Computed values

AlF3 (Cmcm), (110) surface, ending in half a plane of Al2F2 over 4 F, from the bulk band edges | HSE | surface electron affinity χ: 2.65 eV
Mg3TaAu4 (P4/mmm), on the lattice of Mg3HfAu4 | MACE-MPA-0 (machine-learned potential) | bulk modulus B0: 74 GPa
orthorhombic SrSnSe₃ (Pnma), temperature: 300 K | r2SCAN+rVV10 | a-axis phonon thermal conductivity κph: 1.3 W m-1 K-1 | lattice contribution to the b-axis thermal conductivity: 2.7 W m-1 K-1 | lattice thermal conductivity along [001]: 1.1 W m-1 K-1
Ca3(BH4)3(BO3) (Cmc21) | r²SCAN | Pugh ratio (K/G): 2.04 | P-wave velocity VP: 6.83 km/s | transverse speed of sound: 3.72 km/s | Debye-averaged speed of sound: 4.15 km/s | θD: 582 K | κ_min: 1.8 W m-1 K-1
Fm-3m NaF(100) on Fm-3m BaTe(100), fit 2 | r2SCAN+rVV10 with HSE06 band edges | valence band offset Ev(NaF) − Ev(BaTe): -4.92 eV | conduction band offset Ec(NaF) − Ec(BaTe): 1.87 eV
alpha-Y2Si2O7 (P-1), +0.5% uniaxial strain along [001] | PET-OMAD-S (machine-learned potential) | total energy per atom referenced to zero strain: 0.125 meV per atom | uniaxial stress σ (positive in tension): 0.694 GPa
rhombohedral LaPd₆B (R-3m) | r²SCAN | real permittivity ε′ at 633 nm: -0.51 | imaginary part of the dielectric function at 633 nm: 16
monoclinic La₂NiSnO₆ (P2₁/c) | r2SCAN+U | C46: 3.6 GPa
monoclinic Bi₃SeS₃ (P2₁/m) | r2SCAN+rVV10 | plasma frequency ωp: 3.94 eV | rms Fermi velocity ⟨v_F²⟩^(1/2): 8.03 ×10⁵ m/s | electrical resistivity times electron MFP: 29.2 ×10⁻¹⁶ Ω m² | lowest plasma frequency ωp: 0.82 eV | largest principal plasma frequency: 5.43 eV | ρ0λ along the best axis: 17.2 ×10⁻¹⁶ Ω m²
RbCuMoBr6 (C2) | r2SCAN+U+rVV10 | net magnetization: 0.00 Bohr magnetons per atom
LuAu4 (I4/m) | PBEsol+SOC | temperature coefficient of resistivity at 300 K: 0.34 % per K | 77 K resistivity: 2.3 μΩ cm | ρ_wire (8 nm, 300 K, best of three axes): 24 μΩ cm | current-weighted carrier mean free path ℓ (300 K): 17 nm | Drude relaxation time at 300 K: 19 fs | κe (Wiedemann–Franz, 300 K): 68 W m-1 K-1
LaZn2Al (Cmcm) | r²SCAN | real permittivity ε′ at 633 nm: -2.2 | imaginary part of the dielectric function at 633 nm: 31
monoclinic Cs₂HgCdBr₆ (P2₁/c) | r2SCAN+rVV10 | Br 4p orbital occupancy per atom: 5.6 | occupied Br 4p band center relative to the valence band maximum: -1.48 eV
monoclinic Gd₂Cu(SeO₃)₄ (P2₁/c) | r2SCAN+U | net magnetization: 0.68 Bohr magnetons per atom
cubic CrGe (P2₁3), double counting: fixed, bands: r2scan, kelvin: 600 | r2SCAN+DMFT at 600 K with a fixed double counting, paramagnetic | gap in the paramagnetic DMFT spectral function: 0.0 eV | long-lived local magnetic moment (DMFT): 1.48 Bohr magnetons | instantaneous local moment from dynamical mean-field theory: 2.52 Bohr magnetons
K3Ag3SbAs (R3m) | SCAN (remark: doubtful: it includes the strain energy of another functional's geometry) | heat of formation: -0.42 eV atom⁻¹